Simulation summary

At the HSE06 level, NaSrTiTaN4 (space group P4/nmm, #129) shows a calculated band gap of 1.34 eV. According to HSE06, MgRu2As2 (space group I4/mmm, #139) has a calculated band gap of 0.00 eV. According to HSE06, BaCa4Cd (space group P4/mmm) (+3% biaxial strain in the (001) plane, other dimensions held) has a calculated band gap of 0.00 eV. At the HSE06 level, ordered Ga0.5Al0.5P0.25Sb0.75 (space group P1, #1) (P1 ordering, 50% unlike pairs) shows a calculated band gap of 1.46 eV.